{"formula": "Ag3RuBr8", "sg": "C222", "xc": "DFT-r2SCAN", "average spin moment per Ru atom including induced moments [μ_B]": 2.26}
{"formula": "Sr₃Y₂BiCu₃FeO₁₂", "sg": "Amm2, No. 38", "xc": "DFT-r2SCAN", "average spin moment per Fe atom including induced moments [μ_B]": 4.61}
{"formula": "C14 Laves phase EuMg₂", "xc": "r2SCAN+U", "average spin moment per Eu atom including induced moments [μ_B]": 7.51}
{"formula": "Sr2TaVO6", "sg": "I4/m", "xc": "DFT-r2SCAN", "average spin moment per V atom including induced moments [μ_B]": 1.93}